Calculated properties

Formula, Space group, Method, Result
Mn4Fe3AgO12, Im-3, PBE+U, volume of the conventional unit cell (Z = 2) 414.4 Å³
CsTmZnSe3, No. 63, r²SCAN+rVV10, unit cell volume 696.5 Å³; number of formula units Z 4
As2WTe3, No. 164, rev-vdW-DF2, unit cell volume (Z = 2) 296.2 Å³
UCu2As2, No. 164, MS-B86bl, unit cell volume 90.99 Å³; number of formula units Z 1; volume per atom 18.20 Å³